First-principles data

According to r2SCAN, LiTl2IrF6 (P-3m1) has a net magnetic moment per formula unit of 0.00 μB.

According to PBE, CaYOs2Si2 (P4mm) has a net magnetic moment per formula unit of 0.00 μB.

According to r2SCAN+rVV10, Rh2Co4AlGa5 (I4/mmm) (remark: another spin order may be lower) has a net magnetic moment per formula unit of 1.99 μB.

At the r2SCAN level, Cu1 P1 Si1 Zr1 (P4/nmm) shows a net magnetic moment per formula unit of 0.00 μB.

At the r2SCAN level, Co1 Ni1 (C2) shows a net magnetic moment per formula unit of 2.55 μB.

According to r2SCAN, F7 Li3 Zn2 (Cmc2₁) has a net magnetic moment per formula unit of 0.00 μB.

According to vdW-DF3-opt2, moncheite (platinum ditelluride) has a net magnetic moment per formula unit of 0.00 μB.

According to HSE06, O4 Os1 Sc1 (I4̄m2) has a net magnetic moment per formula unit of 0.00 μB.

At the rev-vdW-DF2 level, Nb2 Ta1 Te5 (C2/m) shows a net magnetic moment per formula unit of 0.00 μB.

At the r2SCAN level, Al3 Mn1 Ti4 (P4/mmm) shows a net magnetic moment per formula unit of 0.13 μB.

According to r2SCAN+U, Ba1 Mn1 O7 P2 (P1̄) has a net magnetic moment per formula unit of 0.00 μB.

According to r2SCAN+rVV10, Ba2 Ce1 Se6 U1 (P2₁/c) has a net magnetic moment per formula unit of 0.1 μB.